Formula; Symmetry; Method; Result
InP; P-6m2; PET-OMat-S (machine-learned potential); "cell volume 44.45 Å³; number of formula units Z 1"
hexagonal ScHfZr6; P-6m2; r2SCAN meta-GGA; volume of the conventional unit cell (8 atoms) 186.9 Å³